- tetragonal GeS2 (I-42d, tetragonal): PBE+D3(BJ) volume of the conventional unit cell 274.9 Å³, number of atoms in the cell 12, volume per atom 22.91 Å³
- trigonal BaAl2SiSn (P3m1, trigonal): HSE06 volume of the unit cell (Z = 1) 134.8 Å³
- orthorhombic W2MnCr3 (Amm2, orthorhombic): r²SCAN+rVV10 unit cell volume (12 atoms) 152.8 Å³, volume per atom 12.73 Å³
- monoclinic Li2Mg3TiO6 (C2/m, monoclinic): r²SCAN cell volume V (24 atoms) 214.8 Å³, volume per atom 8.950 Å³
- orthorhombic Ba5In4Te4S7 (Imm2, orthorhombic): optB86b-vdW unit cell volume 1256 Å³, number of formula units Z 2, volume per atom 31.41 Å³
- monoclinic HfZrS3Se (Cm, monoclinic): rev-vdW-DF2 cell volume V (12 atoms) 275.4 Å³
- rhombohedral InGa4Al2As7 (R3m, rhombohedral): r²SCAN cell volume V (hexagonal axes, 42 atoms) 990.1 Å³, volume per atom 23.57 Å³
- orthorhombic Ta3W3Mo2 (Cmm2, orthorhombic): LDA conventional cell volume (Z = 2) 254.3 Å³
- monoclinic YZr5N6 (C2/m, monoclinic): r²SCAN unit cell volume 297.5 Å³, number of formula units Z 2
- monoclinic AuCdAlTe3 (Cm, monoclinic): vdW-DF-cx cell volume 385.2 Å³, number of formula units Z 2
- cubic Ti4BN3 (Pm-3m, cubic): OFR2 cell volume (Z = 1) 78.39 Å³
- chalcopyrite MgSnSb2: HSE06+D3 cell volume (16 atoms) 526.2 Å³
- monoclinic CaAlSnGe2 (Cm, monoclinic): PET-MAD-S 1.6 (machine-learned potential) (remark: doubtful) volume of the unit cell (Z = 2) 241.1 Å³, volume per atom 24.11 Å³
- rhombohedral MgPtO3 (R-3, rhombohedral): r²SCAN volume of the conventional unit cell (hexagonal axes, Z = 6) 321.9 Å³
- hexagonal CoPb8 (P-62m, hexagonal): PET-OMat-S (machine-learned potential) conventional cell volume 263.3 Å³, number of formula units Z 1, volume per atom 29.25 Å³
- orthorhombic Zr6AlCrO2 (Amm2, orthorhombic): HSE12s volume of the conventional unit cell 334.3 Å³, number of atoms in the cell 20
- La2Fe2CSi2 (C2/m): HSE06 unit cell volume (Z = 2) 243.4 Å³
- Sc2Ag4Zn3 (Fmmm): r²SCAN unit cell volume (Z = 4) 611.6 Å³
- monoclinic LiMnOF2 (Cc, monoclinic): r²SCAN conventional cell volume 202.2 Å³, number of formula units Z 4
- Sn2Si3 (C2/m): LDA cell volume 484.3 Å³, number of formula units Z 4
- monoclinic MgHg4STeSe3 (Pm, monoclinic): PBEsol volume of the conventional unit cell 577.5 Å³, number of formula units Z 2
- TlSbS2 (P21/m): r²SCAN+rVV10 cell volume V 205.0 Å³, number of atoms in the cell 8, volume per atom 25.63 Å³
- tetragonal Ag2GaBS4 (I-4, tetragonal): r²SCAN cell volume V (Z = 2) 300.5 Å³
- 1T-TiS2 (P-3m1): LDA unit cell volume 52.05 Å³, number of formula units Z 1
- trigonal Cu2SnP2 (P-3m1, trigonal): r²SCAN+D3(BJ) volume of the unit cell (5 atoms) 81.91 Å³
- CuSiO3·H2O (R-3): r²SCAN0 cell volume (hexagonal axes, 144 atoms) 1410 Å³
- tetragonal O (P4_2/mnm, tetragonal): LDA cell volume 59.41 Å³, number of atoms in the cell 4, volume per atom 14.85 Å³
- cubic ZrO2: PBEsol+U conventional cell volume 130.1 Å³, number of formula units Z 4
- rhombohedral LaScS2 (R3m, rhombohedral): vdW-DF3-opt1 unit cell volume (hexagonal axes, 12 atoms) 251.9 Å³
- monoclinic Ca5SnBr12 (C2/m, monoclinic): r²SCAN+rVV10 cell volume (Z = 2) 1169 Å³
- YAgSb2 (P4/nmm): CHGNet 0.3.0 (machine-learned potential) unit-cell volume (Z = 2) 200.6 Å³
- tetragonal ThW2O8 (I4/m, tetragonal): r²SCAN unit cell volume (22 atoms) 426.1 Å³